* orthorhombic Ag1 O4 Pd1 Sb1 (Imma): r²SCAN elastic modulus c11 141 GPa, elastic modulus c12 55.1 GPa, elastic modulus c13 108 GPa, elastic modulus c22 271 GPa, elastic modulus c23 98.1 GPa, elastic modulus c33 197 GPa
* orthorhombic Cd2 Hg1 S2 Se1 (Cmc2₁), vacant mercury site, in the growth that favours it most: r2SCAN+rVV10 with HSE06 band edges (remark: further charges may be stable) formation energy E_f of the defect with charge +4 for a Fermi level at the top of the valence band 1.53 eV, formation energy E_f of the defect with charge +3 for a Fermi level at the top of the valence band 1.26 eV, formation energy E_f of the defect with charge +2 for a Fermi level at the top of the valence band 1.03 eV, formation energy E_f of the defect with charge +1 for a Fermi level at the top of the valence band 2.04 eV, formation energy E_f of the defect with charge 0 for a Fermi level at the top of the valence band 2.06 eV, formation energy E_f of the defect with charge -1 for a Fermi level at the top of the valence band 2.54 eV
* monoclinic Cs1 La1 Se4 Si1 (P2₁): r2SCAN+rVV10 closest Si–Se contact distance 2.24 Å, closest La–Se contact distance 3.04 Å, closest Cs–Se contact distance 3.57 Å
* Ca4La4IrRu (I4/mmm): HSE06 softest optical mode frequency at q = 0 (negative if unstable) -48.49 1/cm
* tetragonal Cu1 Pt1 Zr4(1 0 0) (I422), 13.3 Å film: PET-MAD-S 1.6 (machine-learned potential) surface energy per unit area 1.9 J/m2
* trigonal Ba1 Ir1 O6 Si1 (P312): r²SCAN softest optical mode frequency at q = 0 (negative if unstable) 88.57 1/cm
* triclinic La1 Na1 O8 S2 (P1̄), conduction-band electrons: HSE06 + SOC (remark: The electrons are so heavy that they may hop rather than move in bands, which the calculation assumes) thermopower at 600 K for a doping level of 1e+18 cm⁻³ -819 μV K⁻¹, thermopower at 600 K for a doping level of 1e+19 cm⁻³ -620 μV K⁻¹, thermopower at 600 K for a doping level of 1e+20 cm⁻³ -422 μV K⁻¹, thermopower at 600 K for a doping level of 1e+21 cm⁻³ -223 μV K⁻¹
* 6H-ZnS (P63mc), Cu on Zn's site, site 2b at 1/3 2/3 0.83: r2SCAN with HSE06 band edges (remark: further charges may be stable) (0/−) defect level above the top of the valence band 1.16 eV, (0/−) defect level below the bottom of the conduction band 2.23 eV [experiment: ZnS (phase not stated): defect level above the valence band 1250 meV (for Cu, acceptor), defect level above the valence band 1.2 eV (for Cu, acceptor, approximate)]
* amorphous As19Se47Te34: r2SCAN+rVV10 mass density 4.921 g/cc, modulus of elasticity in tension 15.836 GPa, average CN 2.270, average bond length d_avg 2.553 Å
* hexagonal Fe1 O3 Tm1 (P6₃cm): HSE06 (remark: 4f moments left out) max abs(m) in Fe atomic spheres 3.91 Bohr magnetons, max abs(m) in O atomic spheres 0.13 Bohr magnetons
* monoclinic F6 In1 Ir1 (C2/m): r2SCAN+rVV10 exfoliation energy per unit area 21.5 meV/Å^2, E_exf 70 meV per atom, monolayer IP 6.72 eV
* cubic Al1 Br6 Cs2 Li1 (Fm3̄m): r2SCAN+rVV10 number of 5p electrons per cesium atom in filled states 6.0, barycentre of the filled part of the Cs 5p band referenced to the valence band edge Ev -6.48 eV, number of 3p electrons per aluminum atom in filled states 1.6, number of 4p electrons per bromine atom in filled states 5.6, barycentre of the filled part of the Br 4p band referenced to the valence band edge Ev -1.48 eV
* orthorhombic Ni1 V2 (Fmmm), -1% biaxial strain in the (010) plane: GGA-PBEsol (remark: without LO-TO splitting) highest Γ-point phonon frequency 300 1/cm
* SmMoO4Cl (C2/m): HSE06 (remark: 4f levels left out) computed band gap 4.0 eV
* tetragonal In2 Zn1 Zr3(1 0 0) (P4/mmm), terminated by half a layer of ZnIn₂ over 3 Zr: r²SCAN out-of-plane displacement of outer zinc atoms (positive away from the slab centre) -0.05 Å, out-of-plane displacement of outer indium atoms (positive away from the slab centre) -0.08 Å
* monoclinic C₅H₁₀CuO₆ (P2₁): r2SCAN+rVV10 hole mass along the a-axis 1.6 m₀, b-axis hole effective mass 47 m₀
* monoclinic Ag5 Bi1 Se4 (C2/m): r²SCAN (remark: elastically unstable) elastic modulus c46 2.7 GPa
* quartz-type GaPO₄, sulfur replacing oxygen, site 6c at 0.13 0.73 0.8, in the growth that favours it most: r2SCAN with HSE06 band edges defect formation energy at mid-gap 0.87 eV
* H4Hg2N2BrCl (Pmm2), -1.2% biaxial strain in the (001) plane: HSE06 a-axis length 4.453 Å, b-axis lattice constant 6.782 Å, c 5.395 Å, ρ 5.592 g/cc, average distance from each atom to its closest neighbor 1.527 Å, minimum distance from H to its nearest neighbors 1.022 Å
* monoclinic Ca2 Li1 O6 Ru1 (P2₁/c): HSE06 computed band gap 0.9 eV
* wurtzite ZnO, lithium replacing zinc complexed with magnesium replacing zinc: HSE06 (remark: Li_Zn probably holds its hole too weakly here) binding energy for (Li(Zn)–Mg(Zn))[−] from Li(Zn)[−] + Mg(Zn)[0] (positive = bound) -0.01 eV
* TaWMo4 (Cmmm), -3% biaxial strain in the (010) plane, other dimensions held: HSE06 computed band gap 0.0 eV
* trigonal Ca1 Mg5 P4 (P3̄m1): r2SCAN shifted to the HSE06 gap computed offset of the absorption onset above the band gap 0.90 eV, photon energy at which the direct absorption coefficient reaches 10 μm⁻¹ 3.15 eV, coefficient of direct absorption for 589 nm light 0.00 per μm, ideal PCE at 0.5 μm absorber thickness (direct transitions only) 4.2 %
* cubic Au1 Ca1 Sb1 Sr1 (F4̄3m): BEEF-vdW computed band gap 0.6 eV
* orthorhombic La2 O4 Se1 Si1 (Pbcm), at 300 K: r²SCAN lattice thermal conductivity 2.2 W m⁻¹ K⁻¹, isotopically pure lattice thermal conductivity 2.2 W m⁻¹ K⁻¹, lattice thermal conductivity at a grain size of 100 nm 1.7 W m⁻¹ K⁻¹, thermal diffusivity α (lattice only) 1.1 mm²/s, constant-volume heat capacity 1.96 MJ/(m³ K), Cv-weighted anharmonic phonon linewidth as % of frequency 1.9
* HfSn2S3Se3, Pb substituting for Sn (next to 4 S and 2 Se) in a sheet, 10% Pb: HSE06 computed largest gap near EF 0.980 eV, computed electronic gap between occupied and empty levels 0.980 eV
* AgCu2PSe4 (I-42m), (101) surface: r²SCAN surface energy per unit area 0.3 J/m2
* tetragonal EuVO₄ (I4₁/amd): r2SCAN+D4 volume 14 Å^3/atom
* Nb₂₈.₅₇O₇₁.₄₃ glass, nitrogen replacing oxygen, mean over sites, Fermi level at the valence band's top, against N2 molecules and O2 molecules: HSE06 (remark: this method failed its lab check; a learned potential made the glass) defect formation energy E_f in the +1 charge state 2.15 eV, defect formation energy E_f in the 0 charge state 5.16 eV, defect formation energy E_f in the -1 charge state 6.88 eV
* Na2CN2 (C2/m): r²SCAN mean vibrational wavenumber of the Na sublattice 189 1/cm, mean vibrational wavenumber of the C sublattice 853 1/cm, mean vibrational wavenumber of the N sublattice 533 1/cm
* tetragonal Pd4 Ti4 Zn1 (I4/mmm): r²SCAN volume-normalized absorption cross section of a small nanosphere in water (400–700 nm) 12 μm²/μm³, volume-normalized absorption cross section of a small nanosphere in water (700–1350 nm) 5.0 μm²/μm³
* orthorhombic F7 Li4 Ti1 (Imm2): r2SCAN+U volume 12 Å^3/atom